DFT results

SrAlGaS$_4$ [#23] | DFT-LDA | unit cell volume (14 atoms) 308.4 Å³ | volume per atom 22.03 Å³
W$_5$MoN$_6$ [#187] | optB86b-vdW | unit cell volume 122.6 Å³ | number of atoms in the cell 12
WZr3Si2Ge2 [Pm] | SevenNet-0 (machine-learned potential) | unit cell volume 139.4 Å³ | number of atoms in the cell 8 | volume per atom 17.43 Å³
Pd$_3$Zn [#194] | DFT-LDA | unit cell volume 110.6 Å³ | number of formula units Z 2
Mn$_2$Sc$_7$S$_{10}$ [#12] | r²SCAN+rVV10 | unit cell volume 692.0 Å³ | number of formula units Z 2 | volume per atom 18.21 Å³
TiVO4(OH) [Pnma] | r²SCAN+U+rVV10 | unit cell volume 375.4 Å³ | number of atoms in the cell 32 | volume per atom 11.73 Å³
BeZn$_4$S$_3$Se$_2$ [#160] | DFT (PBEsol) | unit cell volume (hexagonal axes) 583.0 Å³ | number of atoms in the cell 30 | volume per atom 19.43 Å³
Na$_2$Cu$_2$MgZnTe$_4$ [#6] | DFT (r2SCAN) | unit cell volume 264.8 Å³ | number of formula units Z 1
WSeTe [P63mc] | PET-OMat-S+D3(BJ) (machine-learned potential) | unit cell volume 132.4 Å³ | number of formula units Z 2 | volume per atom 22.07 Å³
GaHfSe3 [P3m1] | r²SCAN+rVV10 | unit cell volume 251.5 Å³ | number of atoms in the cell 10
Sr$_2$MoCrO$_6$ [#123] | PET-OMat-S (machine-learned potential) (remark: not the ground state) | unit cell volume (Z = 1) 126.8 Å³
ordered Ta$_{0.5}$Nb$_{0.5}$N [#187] | PET-OMAD-S (machine-learned potential) | unit cell volume (4 atoms) 41.76 Å³
HfZn [#221] | DFT (r2SCAN) | unit cell volume (2 atoms) 35.26 Å³ | volume per atom 17.63 Å³
Be$_2$ZnF$_6$ [#21] | SevenNet-l3i5 (machine-learned potential) | unit cell volume (Z = 2) 277.4 Å³
HfNi2B2 [I4/mmm] | DFT (r2SCAN) | unit cell volume 101.0 Å³ | number of atoms in the cell 10 | volume per atom 10.10 Å³
ScW$_5$ [#12] | DFT (PBEsol) | unit cell volume (12 atoms) 193.8 Å³ | volume per atom 16.15 Å³
SrCa(O2)2 [C2] | DFT (r2SCAN) | unit cell volume 165.8 Å³ | number of formula units Z 2 | volume per atom 13.82 Å³
TaFeCo [#74] | DFT (r2SCAN) | unit cell volume (12 atoms) 156.7 Å³
PtFe$_2$Pd [#123] | DFT (r2SCAN) | unit cell volume (Z = 1) 55.20 Å³
ordered Si$_{0.5}$Sn$_{0.5}$ [#166] | DFT-LDA | unit cell volume (hexagonal axes, 12 atoms) 315.7 Å³ | volume per atom 26.30 Å³
CrBrI$_2$ [#38] | rVV10 (remark: not the ground state) | unit cell volume (Z = 4) 530.1 Å³
Mg$_2$Ru$_5$Sn$_2$Sb [#166] | DFT (r2SCAN) | unit cell volume (hexagonal axes) 467.7 Å³ | number of formula units Z 3
BaAu$_2$O$_4$ [#88] | DFT (PBEsol) | unit cell volume (28 atoms) 421.7 Å³
HfNI [#166] | PET-OMat-S+D3(BJ) (machine-learned potential) | unit cell volume (hexagonal axes, Z = 6) 365.2 Å³
ScZnAlO$_4$ [#160] | DFT (PBEsol) | unit cell volume (hexagonal axes, 21 atoms) 226.6 Å³
ScCu$_2$ [#139] | DFT (PBEsol) | unit cell volume (Z = 2) 87.10 Å³
CaPbHfTiO$_6$ [#82] | DFT-LDA | unit cell volume (20 atoms) 240.6 Å³
Na$_3$SbS$_4$ [#217] | revTPSS | unit cell volume (Z = 2) 367.9 Å³
Al$_6$P$_4$SbAs [#8] | GFN1-xTB (tight binding) | unit cell volume (Z = 2) 523.6 Å³
Ti3CN2 [C2/m] | PET-MAD-S 1.6 (machine-learned potential) | unit cell volume (24 atoms) 234.7 Å³ | volume per atom 9.781 Å³
SrCaGaSbO$_6$ [#82] | r²SCAN+D3(BJ) | unit cell volume 234.5 Å³ | number of formula units Z 2 | volume per atom 11.73 Å³
In$_2$PbI$_6$ [#146] | DFT (PBEsol) | unit cell volume (hexagonal axes, Z = 3) 1085 Å³